r²SCAN+rVV10 run on PaHf2Se6 [C2/m] finished: saturation magnetization = 0.043 T, spin polarization at the Fermi level = 54 %
HSE06 run on PbHg3SSe3 [P3m1], biaxially strained by -4.5% in the (0001) plane, cell otherwise fixed finished: calculated E_gap = 0.79 eV
r2SCAN run on Ca2SnN2 [Cmce] finished: mean Ca Bader volume = 12.7 Å³, mean Sn Bader volume = 23.6 Å³, mean N Bader volume = 18.3 Å³
r²SCAN+rVV10 run on Li2ZnSnTe4 [Pc] finished: nearest-neighbour Zn–Te distance = 2.63 Å, nearest-neighbour Li–Te distance = 2.72 Å, nearest-neighbour Sn–Te distance = 2.76 Å
r²SCAN+rVV10 run on Ag2InGaTe4 [I-42m] finished: Vzz(Ga) = -0.06 ×10²¹ V/m², Ga quadrupolar asymmetry parameter ηQ = 0.00, magnitude of the Ga quadrupole coupling constant = 0.248 MHz, highest zero-field quadrupole resonance frequency of the Ga nuclei = 0.124 MHz, Vzz(Te) = -31.9 ×10²¹ V/m², Te quadrupolar asymmetry parameter ηQ = 0.66
r²SCAN+rVV10 with HSE06 band edges run on BPS4 [I222], substitutional F on the S site, under the most favorable growth conditions for the defect finished: midgap formation energy = 1.49 eV
r²SCAN+rVV10 run on Sr2ZrTe4 [Pbam] finished: effective mass of electrons along the crystallographic c axis = 0.23 m_0, me* along a = 1.9 m_0, electron m* (∥ b) = 7.4 m_0
r²SCAN+rVV10 run on Ga2SnO3 [Pm] finished: ρ_calc = 6.28 g/cc, energy relative to the most stable decomposition products = 45 meV per atom, cohesive energy per atom = 4.76 eV/atom, DOS at EF = 0.09 per eV per atom
r2SCAN run on BaTeO2(SO4) [P21] finished: atomic volume = 15.9 A^3/atom
r²SCAN+rVV10 run on LaAuSe [P63/mmc] finished: atomic volume = 24.5 A^3/atom
HSE06 run on TlFeMo2O8 [Pnma] finished: calculated smallest direct band-gap energy Eg,dir = 3.70 eV, calculated Eg^SOC = 3.68 eV
r2SCAN run on ordered Ba0.75Sr0.25Y2CuO5 [Pm] finished: compression modulus = 133 GPa
r2SCAN run on SrCa2MgF8 [P2/m] finished: high-frequency relative permittivity = 2.17, ionic dielectric constant ε_ion = 9.37, n = 1.47, birefringence δ = 0.006, sub-bandgap reflectance = 0.036, optical polarizability = 10.7 Å³ per formula unit
r2SCAN run on Ag5Ga7 [C2/m] finished: bare intraband plasma frequency ħω_p = 5.76 eV, minimum unscreened plasma energy over polarizations = 4.83 eV, position of the lowest plasmon resonance = 11.53 eV, quasi-static Q_LSPR (−ε1/ε2) at 633 nm = 0.97, total solar absorptance of an opaque surface = 21 %, visible light transmission (VLT) through a 10 nm film = 16 %
r2SCAN run on CdZnOS [Pca21] finished: shear modulus = 26 GPa, elastic modulus (E) = 71 GPa
r2SCAN run on SrC2O2N2 [R3c] finished: highest polar LO phonon frequency = 1601 cm^-1